DFT results

HSE06 hybrid DFT gives Eu on Si's site in amorphous Si2N2O (remark: this method failed its lab check in oxides; a learned potential made the glass) a site-to-site standard deviation of the ε(-1/-2) transition level relative to the valence band maximum of 0.49 eV. HSE06 hybrid DFT gives Nb on Al's site in amorphous MgAl2O4 (remark: this method failed its lab check; a learned potential made the glass) a site-to-site standard deviation of the ε(+2/+1) transition level relative to the valence band maximum of 0.12 eV, a site-to-site standard deviation of the ε(+1/0) transition level relative to the valence band maximum of 0.08 eV and a site-to-site standard deviation of the ε(0/-1) transition level relative to the valence band maximum of 0.46 eV.